Computed values

GeSi3 (space group Pmma), +1% uniaxial strain along [100] | r2SCAN meta-GGA | volume per atom 21 Å³/atom
CsWBr6 (space group C2/c) | r²SCAN+U+rVV10 | absolute local spin moment on W including SOC 0.74 μ_B
HgBi2 (space group C2/c) | r²SCAN+rVV10 | ⟨q_Bader⟩(Hg) -0.10 e | ⟨q_Bader⟩(Bi) 0.05 e
SrPd5 (0001) [P6/mmm] with a HfRu (111) [Pm-3m] overlayer | r²SCAN+rVV10 | work of interfacial separation 4.47 J m⁻² | minimum distance across the interface d_min 2.46 Å | work function of HfRu minus that of SrPd5 -1.74 eV
Nb3Te0.25Rh0.75 (space group Pm-3n), random alloy | r2SCAN meta-GGA | enthalpy of mixing 22.4 meV/atom | ΔH_mix/[x(1 − x)] 0.477 eV per shared site | density 9.27 g cm⁻³ | relative volume of mixing ΔV_mix/V_Vegard 0.1 %
a-Si–Sr–O–N (25.5 at.% Si, 17 at.% Sr, 36.2 at.% O and 21.3 at.% N) | r2SCAN meta-GGA (remark: a learned potential made the glass) | computed band gap (tail states included) 3.114 eV
Hf6NiAs2 (space group P-62m) | r2SCAN meta-GGA | CIE 1976 lightness 77 | a* value 4 | b* coordinate in CIELAB colour space 3 | metric chroma C*_ab 5
La3Ni4 (space group Immm) | r2SCAN meta-GGA | ε″ (interband, 3 eV) 15 | ε″ (interband, 5 eV) 5.8
Cd2Ni3Si (space group R-3m), on the lattice of Mg2Ni3Si | DFT-LDA | DOS within ~0.2 eV of E_F 0.382 states/eV per atom
BaAl(BO3)F2 (barium aluminum borate difluoride) (space group P-62c), V_B, under the most favorable growth conditions for the defect | r²SCAN with HSE06 band edges | defect formation energy of the +2 charge state for E_F at the valence band edge 0.39 eV | defect formation energy of the +1 charge state for E_F at the valence band edge 2.09 eV | defect formation energy of the 0 charge state for E_F at the valence band edge 5.28 eV | defect formation energy of the -1 charge state for E_F at the valence band edge 8.07 eV | defect formation energy of the -2 charge state for E_F at the valence band edge 12.19 eV
Rh4PdPt8 (space group C2/m) | r²SCAN+SOC | theoretical (BH)_max 36 kJ/m³ | spin magnetisation 0.43 T
rock-salt LaTe (space group Fm-3m) | DFT (PBEsol) | computed band gap 0.0 eV [lab value: band gap 0 eV (NaCl type, a metal, no gap)]
ordered AlSb0.5As0.5 (space group I-42d), H_i | DD-RSH-CAM | (+/-) transition level above the valence band 0.88 eV | (+/-) transition level below the conduction band 1.03 eV
CuMg2GaSe4 (space group I-42m) | r2SCAN meta-GGA | energy above the convex hull 30 meV/atom | crystal binding energy relative to isolated atoms 3.53 eV atom⁻¹ | density 4.30 g cm⁻³
NaAg2ScCl6 (space group R3) | RS-DDH | computed minimum vertical band gap 5.540 eV
Ba4ScIr3O12 (space group R-3m) | r2SCAN meta-GGA | total magnetic moment per atom 0.0 μB per atom
Na3MnV2Se6 (space group C2/m) | r2SCAN meta-GGA | saturation magnetization 0.37 T | Fermi-level spin polarization 100 %
V2IrSi (space group Immm) | r2SCAN meta-GGA | total magnetic moment per atom 0.0 μB per atom
vanadium diboride deposited on c-BN (001) | r2SCAN meta-GGA | interfacial energy 4.31 J m⁻²
HfNiCu (space group I4mm) | MACE-MPA-0 (machine-learned potential) | incompressibility 144 GPa
Pb2ZrTiO6 (lead zirconate titanate 50/50) (space group R3m), W_Pb, site at 0 0 0.5, multiplicity 3, Wyckoff letter a | HSE06 hybrid DFT | (4+/3+) transition level above the valence band 2.34 eV | (4+/3+) transition level below the conduction band 1.56 eV | (3+/2+) triple donor level above the valence band 3.11 eV | (3+/2+) triple donor level below the conduction band 0.80 eV
Ba(PF6)F (space group P-1), F vacancy, site 2i at 0.28 0.59 0.59 | r²SCAN with HSE06 band edges | (+/-) transition level above the valence band 5.21 eV | (+/-) transition level below the conduction band 3.47 eV
RuZn2Al6 (space group P-62m) | rev-vdW-DF2 | DOS within ~0.2 eV of E_F 0.367 states/eV per atom
Y3SeS2 (space group Immm) | r2SCAN meta-GGA | plasma energy ħω_p 5.61 eV | r.m.s. Fermi speed 7.65 ×10⁵ m/s | product of resistivity and mean free path 12.9 ×10⁻¹⁶ Ω m² | smallest intraband plasma frequency 4.44 eV | maximum Drude plasma frequency 6.43 eV | product of bulk resistivity and mean free path (ρ_0λ) along the optimal axis 10.3 ×10⁻¹⁶ Ω m²